DFT results

Task: estimate the r2SCAN result for CoLa2Pt in Amm2, no. 38.
Answer: orbital-resolved DOS at E_F for La 5d (eV⁻¹ per La atom) 0.60, orbital-resolved DOS at E_F for La 4f (eV⁻¹ per La atom) 0.059, orbital-resolved DOS at E_F for Co 3d (eV⁻¹ per Co atom) 0.40 and orbital-resolved DOS at E_F for Pt 5d (eV⁻¹ per Pt atom) 0.11

Q: What does r2SCAN give for CaGa3Y in Cmcm, no. 63?
A: The formation energy is -0.63 eV/atom.

Task: estimate the r2SCAN result for BO2TeY in Cmc21, no. 36.
Answer: largest linear electro-optic coefficient 0.75 pm/V, (n³r)_max 8.93 pm/V and maximum electro-optic figure of merit n³r/ε (ε along the field) 0.71 pm/V

Task: estimate the r2SCAN result for FeNb2P in P21/m, no. 11.
Answer: EFG tensor eigenvalue V_zz for Fe -0.75 ×10²¹ V/m², η_Q(Fe) 1, EFG tensor eigenvalue V_zz for P -1.01 ×10²¹ V/m² and η_Q(P) 0.38

Task: estimate the HSE06 result for AlCTaZr in P63mc, no. 186.
Answer: atomic volume 15.5 Å³ per atom

Q: What does r2SCAN give for the (213) surface of Cu2MgSnS4 in I-4 (remark: may be polar)?
A: The γ_surf is 0.58 J/m2.

Task: estimate the r2SCAN result for La2MgO6Si in R-3, no. 148.
Answer: Fröhlich α (electrons) 2.63, electron polaron binding energy 183 meV, electron effective mass including polaronic renormalisation 1.6 mₑ, Fröhlich coupling constant α for holes 3.99, E_bind of the hole polaron 284 meV and polaron effective mass m_p* (holes) 5.9 mₑ

Q: What does r2SCAN+rVV10 give for hafnium aluminum oxynitride glass (Hf0.65Al0.35O0.73N0.73) (remark: a learned potential made the glass; this method failed its lab check; its conductivities tend to be low)?
A: The harmonic (Allen-Feldman) thermal conductivity at 600 K is 0.963 W/(m·K).

Q: What does PET-OMAD-S (machine-learned potential) give for Rh3Ti5 in Im-3m, no. 229?
A: The atomic volume is 14.6 Å³ per atom.

Task: estimate the r2SCAN result for Ag2Cr2SnS6 in C2/m (at 300 K).
Answer: phonon frequency below which 50% of the heat is carried 57 cm⁻¹ and phonon frequency below which 90% of the heat is carried 145 cm⁻¹

Task: estimate the MACE-MPA-0 (machine-learned potential) result for Co9Ta2W in R3m, no. 160 (remark: without LO-TO splitting).
Answer: highest-frequency Γ mode without LO–TO splitting 280 cm⁻¹

Q: What does r2SCAN+rVV10 give for TbMg(100) deposited on zinc selenide (100)?
A: The d_min (film–substrate) is 2.62 Å and the interface dipole (ID) is -2.74 eV.

Q: What does r2SCAN+rVV10 give for Pca21 HfO2(100) on P-1 CaGe2O5(100)?
A: The work of separation per unit area is 1.32 J/m2, the d_min (film–substrate) is 1.88 Å and the interface dipole (ID) is 0.37 eV.

Q: What does r2SCAN give for SrTiO2F in Pnma?
A: The computed minimum direct band gap is 0.70 eV.

Q: What does HSE06 give for interstitial Mg in Ge2MgO5 in P-1, no. 2 (remark: further charges may be stable)?
A: The (+2/0) thermodynamic transition level above the valence band edge is 4.02 eV and the (+2/0) thermodynamic transition level below the conduction band edge is 0.64 eV.

Q: What does r2SCAN with HSE06 band edges give for LaCu2 on Ga2AsP(001) (remark: this method failed its lab check)?
A: The electron barrier height is 0.74 eV and the hole barrier height is 1.07 eV.